DFT results

DFT-r2SCAN run on Ti3FeCo2 (P4/mmm, tetragonal) finished: 400–700 nm absorption cross section per volume of a sphere in water in the small-particle limit = 8.6 μm²/μm³, 700–1350 nm absorption cross section per volume of a sphere in water in the small-particle limit = 5.0 μm²/μm³
DFT-r2SCAN run on Y4PdPt3 (Pm, monoclinic), (0 1 2) face, top layer PdPt, then 2 Y and, on the other side, top layer 2 Pt, then 2 Y finished: mean specific surface energy = 1.15 J/m^2, average tensile surface stress (τ_11 + τ_22)/2 = 1.1 N/m
HSE06 + SOC run on Sr2Mg(BO3)2 (R-3m, rhombohedral), CB electrons finished: peak thermoelectric power factor per relaxation time at 300 K = 3.1 ×10¹⁰ W/(m K² s), peak thermoelectric power factor per relaxation time at 600 K = 8.6 ×10¹⁰ W/(m K² s), peak thermoelectric power factor per relaxation time at 900 K = 16 ×10¹⁰ W/(m K² s)
r²SCAN+U run on BaMn(SO4)2 (R-3, rhombohedral) finished: m* of holes parallel to the (001) plane = 3.2 m₀, m*_h,∥c = 26 m₀
r²SCAN shifted to the HSE06 gap run on Cs2AgP2O7 (Cc, monoclinic) finished: theoretical absorption onset energy minus bandgap = 0.00 eV, direct optical absorption onset E_onset at 10 μm⁻¹ = 2.23 eV, linear absorption coefficient (direct transitions, 589 nm) = 0.00 per μm, theoretical maximum power conversion efficiency of a 0.5 μm thick solar cell from direct absorption = 14.6 %
DFT-r2SCAN run on Sr2IrSn2 (C2/m) finished: N_4d(E_F) of Sr in states/(eV·Sr atom) = 0.43, N_5d(E_F) of Ir in states/(eV·Ir atom) = 0.61, N_5s(E_F) of Sn in states/(eV·Sn atom) = 0.031, N_5p(E_F) of Sn in states/(eV·Sn atom) = 0.55
DFT-r2SCAN run on ordered Mg2Ge0.5Si0.5 (P4/mmm, tetragonal) finished: √⟨u²⟩ per Cartesian component for Mg at 298 K = 0.098 angstrom, √⟨u²⟩ per Cartesian component for Ge at 298 K = 0.082 angstrom, √⟨u²⟩ per Cartesian component for Si at 298 K = 0.083 angstrom
DFT-r2SCAN run on Ti2VIr (P4/mmm, tetragonal) finished: V quadrupolar coupling magnitude = 5.77 MHz, maximum vanadium nuclear quadrupole resonance (NQR) frequency = 1.24 MHz
DFT-r2SCAN run on WRhIr (P21/m) finished: K_0 = 340 GPa
DFT-r2SCAN run on Pd2Si on β-Ga2O3(100) finished: interfacial energy per unit area (γ_int) = 1.85 J/m^2
DFT-HSE06 run on rhombohedral BFO (R3c, rhombohedral) finished: theoretical max. energy gap near E_F = 3.465 eV, theoretical highest occupied to lowest unoccupied eigenvalue gap = 3.465 eV, maximum local spin moment = 4.066 μ_B [lab value: ordered moment = 3.75 μB (R3c, for Fe)]
r²SCAN+rVV10 run on C18H26N2O20Yb2 (P-1, triclinic) finished: hydrostatic pressure coefficient of the energy gap = 0.0 meV/GPa, theoretical hydrostatic deformation potential of the gap (dE_g/dlnV) = 0.00 eV, theoretical a_V (lowest direct gap) = 0.02 eV, modulus of hydrostatic compression = 12.1 GPa
DFT-PBEsol run on YRh4Ge2 (Pnma, orthorhombic) finished: TCR at 300 K = 0.36 % per K, volume resistivity at 77 K = 13 μΩ·cm, electrical resistivity ρ at 300 K of a 8 nm wire oriented along the most favourable of the three axes = 58 μΩ·cm, current-weighted electron mean free path at 300 K = 5.3 nm, transport relaxation time τ_tr (Drude model, 300 K) = 16 fs, κ_e (Wiedemann–Franz, 300 K) = 9.8 W/m-K
r²SCAN+rVV10 run on Sr3Rh2Bi4 (C2/m, monoclinic) finished: 400–700 nm absorption cross section per volume of a sphere in water in the small-particle limit = 18 μm²/μm³, 700–1350 nm absorption cross section per volume of a sphere in water in the small-particle limit = 5.7 μm²/μm³
DFT-r2SCAN run on CsAlH2 (Cmcm, orthorhombic) finished: mean atomic volume = 24 Å^3/atom
DFT-r2SCAN run on Ba5Ga5As (P-6m2) finished: product of resistivity and electron mean free path along the least favourable axis = 109 ×10⁻¹⁶ Ω m²
HSE06+BSE run on KNa2YCl6 (R3, rhombohedral) finished: ground-state direct-exciton binding energy = 2.158 eV, lowest dipole-allowed exciton energy = 4.978 eV, refractive index n at 589 nm with electron-hole interaction = 1.753
DFT-r2SCAN run on YAu, (100) film, about 11 Å thick, with Pd for the outermost Au finished: work function Φ = 3.4 eV
DFT-HSE06 run on hexagonal La2O3 (P-3m1), Ge on La's site next to Zr on La's site (remark: Ge_La–Zr_La(0) has rearranged away from the named sites; the host may rearrange around Ge_La–Zr_La(0)) finished: pairing energy for (Ge(La)-Zr(La))× from Ge(La)′ + Zr(La)• (energy released on pairing) = 0.53 eV
r²SCAN+rVV10 run on Cs2MnRhS4 (C2/c, monoclinic) finished: Mn quadrupolar coupling magnitude = 20.8 MHz, maximum manganese nuclear quadrupole resonance (NQR) frequency = 6.11 MHz, V_zz(Rh) = -12.9 ×10²¹ V/m², asymmetry parameter of the electric field gradient at Rh = 0.37
r²SCAN+rVV10 shifted to the HSE06 gap run on NaLa2InSe4 (P2/m, monoclinic) finished: refractive index at 589 nm in a direction 42° from the a axis = 3.00, refractive index n along [010] at λ = 589 nm = 3.02, refractive index n for 589 nm light polarised at 23° to the c axis = 3.02
DFT-HSE06 run on NaBrF2 (R-3m, rhombohedral) finished: theoretical bandgap energy = 3.1 eV
DFT-r2SCAN run on Ta2Ni3PdAu2 (Ibam), Ibam order with 25% unlike pairs finished: density of states N(E) averaged over approximately E_F ± 0.4 eV = 0.661 states/eV per atom, E − E(C222 ordering) = -33.11 meV atom⁻¹
DFT-r2SCAN run on Ti4Mo2Si5 (Ibam) finished: formation energy from the elements = -0.7 eV atom⁻¹